We ran HSE06+BSE on BeMg3Se4 (space group I-42m) and found that its refractive index at 589 nm with excitons is 2.430.
When LuHO<sub>2</sub> (space group P2<sub>1</sub>/m) is calculated with HSE06+BSE, the refractive index at 589 nm with excitons is 1.967.
We ran HSE06+BSE on AlB<sub>3</sub>N<sub>4</sub> (space group P-4m2) and found that its refractive index at 589 nm with excitons is 2.159.
When HfPtSi (space group F-43m) (-1% uniaxial strain along [001]) is calculated with HSE06+BSE, the refractive index at 589 nm with excitons is 4.516.
When SrPdH<sub>6</sub> (space group R-3m) is calculated with HSE06+BSE, the refractive index at 589 nm with excitons is 2.691.
When GaB<sub>3</sub>N<sub>4</sub> (space group P-43m) is calculated with HSE06+BSE, the refractive index at 589 nm with excitons is 2.216.